Simulation summary

The W–Zr complex (W_Hf–Zr_Hf) in m-HfO2 was studied in PBE0 (remark: some electrons of W_Hf–Zr_Hf(-3) may be the host's own; some electrons of W_Hf(-3) may be the host's own), where its complex binding energy (positive if bound) for (W_Hf–Zr_Hf)³⁻ from W_Hf³⁻ + Zr_Hf⁰ equals 0.17 eV.
Within DFT-HSE06, the Ge–S complex (Ge_Ga–S_O) in beta-Ga2O3 (remark: Ge_Ga–S_O(+5) may not be converged; the host may rearrange around Ge_Ga–S_O(+5); S_O(+4) may not be converged; the host may rearrange around S_O(+4)) is found to have a complex binding energy (positive if bound) for (Ge_Ga–S_O)⁵⁺ from Ge_Ga⁺ + S_O⁴⁺ of -1.65 eV.